GaB4As5(130) (I-4) by r2SCAN+rVV10 → surface energy 1.4 J/m²
ordered LaP0.8Sb0.2(100) (C2/m), thickness t = 6.2 Å by r2SCAN+SOC (remark: doubtful: it includes the strain energy of another functional's geometry) → surface energy 1.5 J/m²
Sc4P3 (I-43d), (211) surface by r2SCAN → surface energy 1.4 J/m²
ThAsS (P4/nmm), (100) surface, 6.0 Å film by TM (remark: doubtful: it includes the strain energy of another functional's geometry) → surface energy 1.2 J/m²
GeSi2C3(010) (Cmc21) by r2SCAN+rVV10 → surface energy 2.7 J/m²
SbAsSe3(01-13) (P3m1) by r2SCAN+rVV10 → surface energy 0.3 J/m²
Ba3Sc2Te2O12(100) (P42/mcm) by r2SCAN → surface energy 1.1 J/m²
BaZnAsF(100) (P4/nmm), top layer BaZnAsF, then BaZnAsF by r2SCAN → surface energy 0.6 J/m²
Nb2WMo (Fm-3m), (110) surface, 4.5 Å film by PBEsol → surface energy 2.9 J/m²
gadolinium scandium oxide (GdScO3) (Pnma), (021) surface plane by r2SCAN → surface energy 1.6 J/m²
LuBi3Cu4W8O32 (P-1), (1-10) surface by r2SCAN → surface energy 0.6 J/m²
Zn(OH)2·H2O(001) (P1) by r2SCAN → surface energy 0.4 J/m²